First-principles data

SrCu2Se2 (Pnma) by DFT-r2SCAN → m$_{h}$* (∥ b) 0.27 m0, hole effective mass along the a axis 2.4 m0, hole effective mass along the c axis 2.4 m0
ZnTi4N3 (P63/mmc) by PBEsol+DMFT at 600 K → spectral weight on magnetic ions normalised to the total at the poorer edge of the DMFT energy gap, assigned 0 if there is no gap or a broad band sets it 0.00 %
Cd$_{3}$MgSe$_{4}$ (No. 12) by DFT-PBEsol → mean atomic volume 22 A^3/atom
AgRh$_{5}$Sc$_{2}$B$_{2}$ (No. 127) by DFT-r2SCAN → minimum rhodium–boron bond distance d$_{min}$ 2.16 Å, minimum scandium–boron bond distance d$_{min}$ 2.64 Å, minimum rhodium–silver bond distance d$_{min}$ 2.69 Å
Al$_{4}$ThC$_{4}$ (No. 87) by DFT-HSE06 → computed band-gap energy 0.4 eV
AlTaO$_{4}$ (aluminum tantalate) (No. 88) by r²SCAN shifted to the HSE06 gap → n(0) 2.09, high-frequency dielectric constant 4.36, 589 nm refractive index 2.13, optical birefringence (λ → ∞) 0.038, Δn at 589 nm 0.043, Abbe number 39
rhombohedral potassium niobate (No. 160), uniaxial strain ε = -0.75% along [1-100] by DFT-PBEsol → minimum optical phonon frequency ω$_{min}$ at the Γ point (imaginary modes negative) 69.89 1/cm, one-third of the trace of the high-frequency dielectric tensor 5.541, long-wavelength refractive index n$_{∞}$ averaged over polarisation directions 2.354; vs expt.: unstrained KNbO3 (Amm2): electronic permittivity = 4.69, refractive index = 2.33 (at 633 nm)
Cu$_{3}$(PO$_{4}$)$_{2}$ (copper(II) phosphate) (No. 14) by r²SCAN+U → computed lowest direct bandgap 2.01 eV
La$_{3}$GeTe$_{2}$ (No. 71) by r²SCAN+rVV10 → bulk modulus K 60 GPa
Al$_{4}$Ga$_{3}$InP$_{8}$ (No. 160) by DFT-PBEsol → direction-averaged hole mass m$_{h}$ (harmonic mean) 0.376 m0
PbIn$_{2}$CdCl$_{6}$ (No. 146) by DFT-PBEsol → direction-averaged hole mass m$_{h}$ (harmonic mean) 3.108 m0, Voigt–Reuss–Hill shear modulus 5.77 GPa, isotropic Young's modulus in the Voigt–Reuss–Hill (VRH) scheme 16.04 GPa, elastic modulus C$_{11}$ 38.93 GPa, elastic modulus C$_{12}$ 29.57 GPa
NbO$_{2}$I (No. 62) by r²SCAN+rVV10 → K/μ 1.57, compressional wave velocity 3.95 km s⁻¹, transverse sound velocity 2.32 km s⁻¹, average sound velocity 2.57 km s⁻¹, θ$_{D}$ 286 K, minimum phonon thermal conductivity 0.66 W/(m K)